First-principles data

r²SCAN+U run on Li₃V(HPO₄)(PO₄)(OH) [C2/m] finished: ΔE_hull = 35 meV/atom, mass per unit volume = 2.73 g/cm^3
r²SCAN+rVV10 run on NaPaNpSe₄ [Imma] finished: electron occupation of the 4p subshell per selenium atom = 4.6, band center ε_4p − E_VBM of occupied Se states = -3.08 eV
r2SCAN meta-GGA run on LaGa2Al2 [I4/mmm] finished: C11 = 117 GPa, C12 = 58.9 GPa, C13 = 57.8 GPa, C33 = 119 GPa, C44 = 37.1 GPa, C66 = 55.6 GPa
TM run on Pd4CuIn3 [P4/mmm], Pt substituting for Pd (8-fold site), 1 in 16 finished: mean density of states in a window of roughly ±0.4 eV centred on EF = 0.337 states/eV per atom